DFT results

Crystal	Symmetry	Functional	Result
In2Al2PAs3	R3m	PET-OMAD-S (machine-learned potential)	volume of the conventional unit cell (hexagonal axes, 24 atoms) 594.8 Å³
tetragonal LaPtGe	I4_1md, tetragonal	r2SCAN	volume of the conventional unit cell 276.7 Å³; number of formula units Z 4; volume per atom 23.06 Å³